BLYP run on rock-salt KBr in Fm-3m finished: unit cell volume = 316.7 Å³, number of formula units Z = 4
PBE run on Ga4P3As in P3m1, #156 finished: unit cell volume = 172.5 Å³, number of formula units Z = 1
PBEsol run on BaPbS2O6 in P2_1/m, #11 finished: unit cell volume = 307.4 Å³, number of formula units Z = 2
PBEsol run on Ni3GeSe4 in Pc finished: unit cell volume (Z = 2) = 308.3 Å³